DFT results

Cr1 La1 O6 Pt1 [P-31c] was studied in DFT (r2SCAN), where its ΔEf equals -2.0 eV atom⁻¹.
wurtzite CdO [P6_3mc] was studied in HSE06 + spin-orbit coupling, where its undoped Seebeck coefficient α at 600 K (scattering rate ∝ DOS) equals -904 uV/K and its undoped Seebeck coefficient α at 900 K (scattering rate ∝ DOS) equals -591 uV/K.
Within DFT (r2SCAN), Ta6Pt8Be15 [Fm-3m] is found to have a density of 13.40 g/cm3, a decomposition energy ΔEd (compound minus competing phases) of -33 meV/atom, an atomization energy per atom of 5.83 eV atom⁻¹ and a DOS(EF) of 0.32 per eV per atom.
Within r2SCAN shifted to the HSE06 gap, LiCuUS3 [Cmcm] is found to have a calculated offset of the absorption onset above the band gap of 0.36 eV, a direct optical absorption onset E_onset at 10 μm⁻¹ of 2.62 eV, an optical absorption coefficient for vertical transitions at a wavelength of 589 nm of 0.00 per μm and an ideal PCE at 0.5 μm absorber thickness (direct transitions only) of 11.4 %.
Within DFT (r2SCAN), O8 Rh1 Sr4 Ta1 [Cmmm] (at 300 K) is found to have a lattice thermal conductivity along the a axis within a single 100 nm grain of 2.7 W/m·K, a single-grain lattice thermal conductivity κl (b axis, 100 nm grain) of 2.1 W/m·K and a lattice thermal conductivity along the c axis within a single 100 nm grain of 2.7 W/m·K.
Fe4 Pd2 Pt3 (001) [C2/m] (23.0 Å film) was studied in DFT (PBEsol), where its E_surf equals 2.4 J/m^2.
F2 S1 Sr2 [P-3m1] was studied in DFT (r2SCAN), where its band-gap shift per unit pressure equals 50.1 meV/GPa, its calculated derivative of the band gap with respect to ln V equals -3.08 eV, its calculated V(∂Eg^dir/∂V) equals -3.14 eV and its bulk modulus (K) equals 61.4 GPa.
Within r2SCAN+rVV10, Ca1 Mg1 Se4 Sn2 [P2/m] is found to have a calculated direct gap Eg,dir with spin-orbit coupling included of 0.63 eV.
Within hybrid DFT (HSE06), Bi2 Ca2 Se5 [P-3m1] is found to have a cell volume per atom of 29 Å3/atom.
Within r2SCAN with HSE06 band edges, an interstitial H atom in Cu1 Mg1 O4 V1 [Cmcm] is found to have a (0/+) level relative to the valence band maximum of 1.42 eV and a (0/+) level's depth below the conduction band minimum of 1.21 eV.
Within DFT (r2SCAN), Ba4 O1 Sb2 [I4mm] is found to have a ΔEf of -1.8 eV atom⁻¹.
Within r2SCAN+rVV10, beta-MgCl2 [P-3m1] is found to have a ΔE_hull of 0.0 meV/atom, an atomization energy per atom of 3.71 eV atom⁻¹ and a density of 2.39 g/cm3. Experiment gives MgCl2 (R-3m) a cohesive energy of 3.576 eV per atom (298 K). Experiment gives MgCl2 (chloromagnesite, R-3m) a density of 2.325 g/cm³.
Within r2SCAN shifted to the HSE06 gap, Cs4 O12 Pu3 Rb1 [I4/mmm] is found to have a calculated offset of the absorption onset above the band gap of 0.09 eV, a direct optical absorption onset E_onset at 10 μm⁻¹ of 2.31 eV, an optical absorption coefficient for vertical transitions at a wavelength of 589 nm of 0.00 per μm and an ideal PCE at 0.5 μm absorber thickness (direct transitions only) of 16.9 %.
B2 Rh5 Sc2 Si1 [P4/mbm] was studied in r2SCAN + spin-orbit coupling (remark: The undoped crystal's own electrons and holes change the coefficient by 10 μV/K or more up to 10²¹ per cm³ at 300 K, up to 10²¹ at 600 K and up to 10²¹ at 900 K, and the second set's often at heavier doping and lower temperature too. Those values, of which some even have their sign reversed, hang on the overlap, and on giving electrons and holes the same relaxation time. r2SCAN can close a real gap. HSE06 gives these bands no gap), where its undoped Seebeck coefficient α at 300 K (scattering rate ∝ DOS) equals -7 uV/K, its undoped Seebeck coefficient α at 600 K (scattering rate ∝ DOS) equals -12 uV/K and its undoped Seebeck coefficient α at 900 K (scattering rate ∝ DOS) equals -19 uV/K.
Within r2SCAN+rVV10, C22H28K2O14 [P-1] is found to have an electron effective mass along a direction 2° from [100] of 2.4 mₑ and an electron effective mass at 6° from the b axis of 30 mₑ.
F5 Sr1 Tl1 [C2/c] was studied in DFT (r2SCAN), where its valence-band separation Ev1 − Ev2 equals 0.04 eV.